First-principles data

r2SCAN+rVV10 predicts that amorphous Si41B34Ca25 oxide (remark: a learned potential made the glass) has an average Z*(B) of 2.16 e, an average Z*(Ca) of 2.35 e, an average Z*(O) of -1.65 e and an average Z*(Si) of 3.15 e.